Computed values

When ZrTiMo in Imma is calculated with r2SCAN, the hull distance is 22 meV per atom, the E<sub>coh</sub> per atom is 5.40 eV per atom, the total density of states (TDOS) at E<sub>F</sub> is 1.14 per eV per atom, the bare linear specific-heat coefficient γ<sub>b</sub> is 8.04 mJ/(mol K²) and the volumetric mass density is 7.04 g/cm^3. We ran r2SCAN+rVV10 on Te<sub>8</sub>Ti<sub>5</sub> in No. 12 and found that its hull distance is 0.0 meV per atom, its E<sub>coh</sub> per atom is 4.30 eV per atom, its total density of states (TDOS) at E<sub>F</sub> is 0.37 per eV per atom, its bare linear specific-heat coefficient γ<sub>b</sub> is 11.3 mJ/(mol K²), its volumetric mass density is 6.26 g/cm^3 and its ΔH<sub>f</sub> (incl. SOC) is -0.861 eV per atom. We ran r2SCAN on PdPt<sub>2</sub>Zn in No. 65 and found that its hull distance is 20 meV per atom, its E<sub>coh</sub> per atom is 4.59 eV per atom, its total density of states (TDOS) at E<sub>F</sub> is 0.77 per eV per atom, its bare linear specific-heat coefficient γ<sub>b</sub> is 7.24 mJ/(mol K²), its volumetric mass density is 15.92 g/cm^3 and its ΔH<sub>f</sub> (incl. SOC) is -0.336 eV per atom. We ran r2SCAN+rVV10 on BiP<sub>2</sub>Y<sub>3</sub> in No. 164 and found that its hull distance is 36 meV per atom, its E<sub>coh</sub> per atom is 5.38 eV per atom, its total density of states (TDOS) at E<sub>F</sub> is 0.25 per eV per atom, its bare linear specific-heat coefficient γ<sub>b</sub> is 3.54 mJ/(mol K²), its volumetric mass density is 5.91 g/cm^3 and its ΔH<sub>f</sub> (incl. SOC) is -1.603 eV per atom. When Au<sub>2</sub>BaMgSi<sub>2</sub> in No. 164 is calculated with r2SCAN, the hull distance is 51 meV per atom, the E<sub>coh</sub> per atom is 3.84 eV per atom, the total density of states (TDOS) at E<sub>F</sub> is 0.43 per eV per atom, the bare linear specific-heat coefficient γ<sub>b</sub> is 6.06 mJ/(mol K²), the volumetric mass density is 7.83 g/cm^3 and the ΔH<sub>f</sub> (incl. SOC) is -0.546 eV per atom. We ran r2SCAN on FeIrPuU in No. 216 and found that its hull distance is 54 meV per atom, its E<sub>coh</sub> per atom is 5.47 eV per atom, its total density of states (TDOS) at E<sub>F</sub> is 0.86 per eV per atom, its bare linear specific-heat coefficient γ<sub>b</sub> is 8.16 mJ/(mol K²), its volumetric mass density is 17.55 g/cm^3 and its ΔH<sub>f</sub> (incl. SOC) is -0.383 eV per atom. When CuO<sub>6</sub>OsSr<sub>2</sub> in No. 87 is calculated with r2SCAN+U, the hull distance is 12 meV per atom, the total density of states (TDOS) at E<sub>F</sub> is 0.42 per eV per atom, the bare linear specific-heat coefficient γ<sub>b</sub> is 9.9 mJ/(mol K²), the volumetric mass density is 7.09 g/cm^3 and the ΔH<sub>f</sub> (incl. SOC) is -2.053 eV per atom. When Ga<sub>3</sub>MgRh<sub>2</sub> in No. 65 is calculated with r2SCAN, the hull distance is 74 meV per atom, the E<sub>coh</sub> per atom is 4.08 eV per atom, the total density of states (TDOS) at E<sub>F</sub> is 0.29 per eV per atom, the bare linear specific-heat coefficient γ<sub>b</sub> is 4.14 mJ/(mol K²) and the volumetric mass density is 6.96 g/cm^3. We ran r2SCAN on La6Ge3N2 in I4/mmm and found that its hull distance is 38 meV per atom, its E<sub>coh</sub> per atom is 5.21 eV per atom, its total density of states (TDOS) at E<sub>F</sub> is 0.20 per eV per atom, its bare linear specific-heat coefficient γ<sub>b</sub> is 5.1 mJ/(mol K²) and its volumetric mass density is 5.97 g/cm^3. When ordered Zr<sub>0.5</sub>Ti<sub>0.5</sub>Ga in No. 123 is calculated with r2SCAN, the hull distance is 88 meV per atom, the E<sub>coh</sub> per atom is 4.55 eV per atom, the total density of states (TDOS) at E<sub>F</sub> is 0.51 per eV per atom, the bare linear specific-heat coefficient γ<sub>b</sub> is 2.40 mJ/(mol K²) and the volumetric mass density is 6.72 g/cm^3. When ScCo3B in Pm-3m is calculated with r2SCAN, the hull distance is 97 meV per atom, the E<sub>coh</sub> per atom is 5.15 eV per atom, the total density of states (TDOS) at E<sub>F</sub> is 0.31 per eV per atom, the bare linear specific-heat coefficient γ<sub>b</sub> is 3.65 mJ/(mol K²) and the volumetric mass density is 6.77 g/cm^3. We ran r2SCAN on Zr4Ni in I4/mmm and found that its hull distance is 64 meV per atom, its E<sub>coh</sub> per atom is 5.60 eV per atom, its total density of states (TDOS) at E<sub>F</sub> is 1.05 per eV per atom, its bare linear specific-heat coefficient γ<sub>b</sub> is 12.40 mJ/(mol K²) and its volumetric mass density is 6.91 g/cm^3. We ran r2SCAN on CoRuTiZn in No. 216 and found that its hull distance is 138 meV per atom, its E<sub>coh</sub> per atom is 4.60 eV per atom, its total density of states (TDOS) at E<sub>F</sub> is 0.90 per eV per atom, its bare linear specific-heat coefficient γ<sub>b</sub> is 8.52 mJ/(mol K²) and its volumetric mass density is 8.63 g/cm^3. When GaMo<sub>5</sub>Ta<sub>6</sub> in No. 71 is calculated with r2SCAN, the hull distance is 34 meV per atom, the E<sub>coh</sub> per atom is 6.76 eV per atom, the total density of states (TDOS) at E<sub>F</sub> is 0.57 per eV per atom, the bare linear specific-heat coefficient γ<sub>b</sub> is 16.2 mJ/(mol K²), the volumetric mass density is 13.6 g/cm^3 and the ΔH<sub>f</sub> (incl. SOC) is -0.207 eV per atom. We ran r2SCAN on Fe<sub>3</sub>MnP<sub>2</sub> in No. 26 and found that its hull distance is 27 meV per atom, its E<sub>coh</sub> per atom is 4.40 eV per atom, its total density of states (TDOS) at E<sub>F</sub> is 0.55 per eV per atom, its bare linear specific-heat coefficient γ<sub>b</sub> is 7.74 mJ/(mol K²) and its volumetric mass density is 6.95 g/cm^3. When CsCuLuSe<sub>3</sub> in No. 11 is calculated with r2SCAN+rVV10, the hull distance is 36 meV per atom, the E<sub>coh</sub> per atom is 4.29 eV per atom, the total density of states (TDOS) at E<sub>F</sub> is 0.55 per eV per atom, the bare linear specific-heat coefficient γ<sub>b</sub> is 7.74 mJ/(mol K²) and the volumetric mass density is 5.83 g/cm^3. We ran r2SCAN on Co2RhSn3 in Cmmm and found that its hull distance is 87 meV per atom, its E<sub>coh</sub> per atom is 4.23 eV per atom, its total density of states (TDOS) at E<sub>F</sub> is 0.32 per eV per atom, its bare linear specific-heat coefficient γ<sub>b</sub> is 4.50 mJ/(mol K²), its volumetric mass density is 8.86 g/cm^3 and its ΔH<sub>f</sub> (incl. SOC) is -0.114 eV per atom. When Ba3Pt2O7 in Cc is calculated with r2SCAN, the hull distance is 85 meV per atom, the E<sub>coh</sub> per atom is 4.96 eV per atom, the total density of states (TDOS) at E<sub>F</sub> is 0.23 per eV per atom, the bare linear specific-heat coefficient γ<sub>b</sub> is 6.5 mJ/(mol K²), the volumetric mass density is 7.80 g/cm^3 and the ΔH<sub>f</sub> (incl. SOC) is -1.866 eV per atom. Experiment gives Ba3Pt2O7 (hexagonal, P-62c) a density of 7.99 g/cm³. When Mn2RhSe4 in Cm is calculated with r2SCAN, the hull distance is 67 meV per atom, the E<sub>coh</sub> per atom is 3.84 eV per atom, the total density of states (TDOS) at E<sub>F</sub> is 0.32 per eV per atom, the bare linear specific-heat coefficient γ<sub>b</sub> is 5.39 mJ/(mol K²) and the volumetric mass density is 6.24 g/cm^3. We ran r2SCAN on WNi5Cu2 in I4/mmm and found that its hull distance is 29 meV per atom, its E<sub>coh</sub> per atom is 4.89 eV per atom, its total density of states (TDOS) at E<sub>F</sub> is 0.84 per eV per atom, its bare linear specific-heat coefficient γ<sub>b</sub> is 15.76 mJ/(mol K²), its volumetric mass density is 11.12 g/cm^3 and its ΔH<sub>f</sub> (incl. SOC) is -0.008 eV per atom. When Ca<sub>2</sub>Pt<sub>3</sub> in No. 64 is calculated with r2SCAN, the hull distance is 8 meV per atom, the E<sub>coh</sub> per atom is 5.24 eV per atom, the total density of states (TDOS) at E<sub>F</sub> is 0.26 per eV per atom, the bare linear specific-heat coefficient γ<sub>b</sub> is 3.10 mJ/(mol K²), the volumetric mass density is 10.5 g/cm^3 and the ΔH<sub>f</sub> (incl. SOC) is -0.963 eV per atom. We ran r2SCAN on GaHf<sub>3</sub>N<sub>2</sub> in No. 194 and found that its hull distance is 52 meV per atom, its E<sub>coh</sub> per atom is 6.68 eV per atom, its total density of states (TDOS) at E<sub>F</sub> is 0.36 per eV per atom, its bare linear specific-heat coefficient γ<sub>b</sub> is 5.10 mJ/(mol K²), its volumetric mass density is 12.44 g/cm^3 and its ΔH<sub>f</sub> (incl. SOC) is -1.425 eV per atom. When As<sub>2</sub>BaIrMn in No. 119 is calculated with r2SCAN, the hull distance is 74 meV per atom, the E<sub>coh</sub> per atom is 4.42 eV per atom, the total density of states (TDOS) at E<sub>F</sub> is 0.43 per eV per atom, the bare linear specific-heat coefficient γ<sub>b</sub> is 5.10 mJ/(mol K²), the volumetric mass density is 8.21 g/cm^3 and the ΔH<sub>f</sub> (incl. SOC) is -0.794 eV per atom. When OsSiZr in No. 62 is calculated with r2SCAN, the hull distance is 5 meV per atom, the E<sub>coh</sub> per atom is 7.07 eV per atom, the total density of states (TDOS) at E<sub>F</sub> is 0.13 per eV per atom, the bare linear specific-heat coefficient γ<sub>b</sub> is 0.96 mJ/(mol K²), the volumetric mass density is 10.58 g/cm^3 and the ΔH<sub>f</sub> (incl. SOC) is -0.902 eV per atom.